DFT results

We ran DFT (r2SCAN) on CsNO₃ [#59] (+2% biaxial strain in the (100) plane) (remark: without LO-TO splitting) and found that its maximum zone-center phonon frequency (no LO-TO splitting) is 1409 cm-1. We ran DFT (r2SCAN) on LaSiF₇ [#11] (remark: without LO-TO splitting) and found that its maximum zone-center phonon frequency (no LO-TO splitting) is 748 cm-1.